formula	space group	case	theory	remark	energy of defect formation with the Fermi level at the gap centre [eV]
ZnBe₃Se₄	#215	Li_Be, in the growth that favours it most	r2SCAN with HSE06 band edges	-	-0.34
SrMgNiH₄	#198	Vac_H, site 4a at 0.93 0.93 0.93, in equilibrium with the phases into which the crystal would decompose	r2SCAN with HSE06 band edges	further charges may be stable	0.84
Ba4In2Te2Se5	P4/mbm	N on Te's site, in the growth that favours it most	r2SCAN+rVV10 with HSE06 band edges	-	3.44
GeAs₄Te₇	#164	Vac_As, site 2d at 1/3 2/3 0.16, in the growth that favours it most	r2SCAN+rVV10 with HSE06 band edges	-	-0.54
Ba₂Ca(BO₃)₂	#12	Vac_Ba, in the growth that favours it most	r2SCAN with HSE06 band edges	further charges may be stable	-0.40
wurtzite MgSe	P63mc	interstitial Li, in the growth that favours it most	r2SCAN+rVV10 with HSE06 band edges	-	-0.29
Ga3AlP4	I-42m	P on Ga's site, site 2a at 0 0 0, in the growth that favours it most	r2SCAN with HSE06 band edges	-	1.82
bridgmanite (MgSiO3)	Pnma	P on Si's site, in the growth that favours it most	r2SCAN with HSE06 band edges	-	2.16
PrOBr	P4/nmm	Br vacancy, in the growth that favours it most	r2SCAN+rVV10 with HSE06 band edges	-	-0.72
delafossite AgScO₂	-	Scᵢ, in equilibrium with the phases into which the crystal would decompose	r2SCAN with HSE06 band edges	-	7.53
zircon-type calcium chromate(VI)	-	Y_Ca, in the growth that favours it most	r2SCAN with HSE06 band edges	further charges may be stable; Its formation energy is below zero at every Fermi level, so either the crystal takes up this defect in bulk, or a competing phase that would limit it isn't listed	-0.98
YSbSe₃	#11	Hᵢ, in the growth that favours it most	r2SCAN+rVV10 with HSE06 band edges	-	1.55
BaCaZnP₂	#36	La_Ca, in the growth that favours it most	r2SCAN+rVV10 with HSE06 band edges	-	0.16
aluminium thiophosphate (AlPS₄)	#112	Vac_S, in the growth that favours it most	r2SCAN+rVV10 with HSE06 band edges	-	1.69
Y3InO6	R-3	Sn on In's site, site 3a at 0 0 0, in the growth that favours it most	r2SCAN with HSE06 band edges	-	-0.54
Bi2W2O9	Pbcn	F on O's site, site 8d at 0.25 0.01 0.41, in the growth that favours it most	r2SCAN with HSE06 band edges	further charges may be stable	-0.70